Computed values

Calculations on CaMg in Pm$\bar{3}$m with r2SCAN, harmonic, at constant volume yield a C$_V$(298 K) from r2SCAN harmonic phonons of 47.8 J/(mol K).